crystal; symmetry; system; theory; remark; result
RbSr4(BO3)3; Ama2; holes; HSE06+SOC; The holes are so heavy that they may hop rather than move in bands, which the calculation assumes; "Seebeck coefficient at 900 K (doping 1e+18 per cm³) 773 μV/K; Seebeck coefficient at 900 K (doping 1e+19 per cm³) 574 μV/K; Seebeck coefficient at 900 K (doping 1e+20 per cm³) 375 μV/K; Seebeck coefficient at 900 K (doping 1e+21 per cm³) 172 μV/K"
Ti2TeSe6; C2/m; positive charge carriers (holes); r2SCAN+SOC; The undoped crystal's own electrons and holes change the coefficient by 10 μV/K or more up to 10¹⁹ per cm³ at 300 K, up to 10²⁰ at 600 K and up to 10²⁰ at 900 K, and the second set's often at heavier doping and lower temperature too. Those values hang on the gap, and on giving electrons and holes the same relaxation time. r2SCAN usually makes a gap too narrow. HSE06 gives these bands a gap of 0.38 eV; "Seebeck coefficient at 900 K (doping 1e+18 per cm³) 16 μV/K; Seebeck coefficient at 900 K (doping 1e+19 per cm³) 22 μV/K; Seebeck coefficient at 900 K (doping 1e+20 per cm³) 72 μV/K; Seebeck coefficient at 900 K (doping 1e+21 per cm³) 92 μV/K"
ordered Mg0.25Zn0.75S; Pm; positive charge carriers (holes); r2SCAN+SOC; -; "Seebeck coefficient at 900 K (doping 1e+18 per cm³) 750 μV/K; Seebeck coefficient at 900 K (doping 1e+19 per cm³) 552 μV/K; Seebeck coefficient at 900 K (doping 1e+20 per cm³) 356 μV/K; Seebeck coefficient at 900 K (doping 1e+21 per cm³) 171 μV/K"
CsPO3; Pnma; holes; HSE06+SOC; The holes are so heavy that they may hop rather than move in bands, which the calculation assumes; "Seebeck coefficient at 900 K (doping 1e+18 per cm³) 840 μV/K; Seebeck coefficient at 900 K (doping 1e+19 per cm³) 642 μV/K; Seebeck coefficient at 900 K (doping 1e+20 per cm³) 444 μV/K; Seebeck coefficient at 900 K (doping 1e+21 per cm³) 245 μV/K"
ordered Ba0.5Ca0.5Te; R-3m; positive charge carriers (holes); HSE06+SOC; -; "Seebeck coefficient at 900 K (doping 1e+18 per cm³) 604 μV/K; Seebeck coefficient at 900 K (doping 1e+19 per cm³) 407 μV/K; Seebeck coefficient at 900 K (doping 1e+20 per cm³) 220 μV/K; Seebeck coefficient at 900 K (doping 1e+21 per cm³) 81 μV/K"
CsSnSe3; P-1; n-type carriers; r2SCAN+SOC; -; "Seebeck coefficient at 900 K (doping 1e+18 per cm³) -626 μV/K; Seebeck coefficient at 900 K (doping 1e+19 per cm³) -429 μV/K; Seebeck coefficient at 900 K (doping 1e+20 per cm³) -241 μV/K; Seebeck coefficient at 900 K (doping 1e+21 per cm³) -93 μV/K"
La2ZnSnS5; Cmc21; n-type carriers; r2SCAN+SOC; The undoped crystal's own electrons and holes change the coefficient by 10 μV/K or more up to 10¹⁹ per cm³ at 900 K, and the second set's often at heavier doping and lower temperature too. Those values hang on the gap, and on giving electrons and holes the same relaxation time. r2SCAN usually makes a gap too narrow. HSE06 gives these bands a gap of 1.09 eV; "Seebeck coefficient at 900 K (doping 1e+18 per cm³) -220 μV/K; Seebeck coefficient at 900 K (doping 1e+19 per cm³) -420 μV/K; Seebeck coefficient at 900 K (doping 1e+20 per cm³) -247 μV/K; Seebeck coefficient at 900 K (doping 1e+21 per cm³) -70 μV/K"
SrCuTeF; P4/nmm; n-type carriers; r2SCAN+SOC; -; "Seebeck coefficient at 900 K (doping 1e+18 per cm³) -540 μV/K; Seebeck coefficient at 900 K (doping 1e+19 per cm³) -345 μV/K; Seebeck coefficient at 900 K (doping 1e+20 per cm³) -170 μV/K; Seebeck coefficient at 900 K (doping 1e+21 per cm³) -98 μV/K"
BaAlTaO5; C2/c; n-type carriers; r2SCAN+SOC; -; "Seebeck coefficient at 900 K (doping 1e+18 per cm³) -791 μV/K; Seebeck coefficient at 900 K (doping 1e+19 per cm³) -592 μV/K; Seebeck coefficient at 900 K (doping 1e+20 per cm³) -394 μV/K; Seebeck coefficient at 900 K (doping 1e+21 per cm³) -193 μV/K"
MgGa2Se2S2; R-3m; positive charge carriers (holes); HSE06+SOC; -; "Seebeck coefficient at 900 K (doping 1e+18 per cm³) 776 μV/K; Seebeck coefficient at 900 K (doping 1e+19 per cm³) 578 μV/K; Seebeck coefficient at 900 K (doping 1e+20 per cm³) 380 μV/K; Seebeck coefficient at 900 K (doping 1e+21 per cm³) 186 μV/K"
Rb2Mg(H2P2O7)2·2H2O; P-1; electrons; r2SCAN+SOC; -; "Seebeck coefficient at 900 K (doping 1e+18 per cm³) -551 μV/K; Seebeck coefficient at 900 K (doping 1e+19 per cm³) -354 μV/K; Seebeck coefficient at 900 K (doping 1e+20 per cm³) -170 μV/K"
BaTiOF4; Pbcm; positive charge carriers (holes); HSE06+SOC; -; "Seebeck coefficient at 900 K (doping 1e+18 per cm³) 770 μV/K; Seebeck coefficient at 900 K (doping 1e+19 per cm³) 571 μV/K; Seebeck coefficient at 900 K (doping 1e+20 per cm³) 372 μV/K; Seebeck coefficient at 900 K (doping 1e+21 per cm³) 170 μV/K"